Crystal & Space group & Functional & Volume of the unit cell (hexagonal axes) [Å³] & Number of atoms in the cell \\
\hline
SnTaCa$_2$O$_6$ & R3 & DFT-PBEsol & 396.7 & 30 \\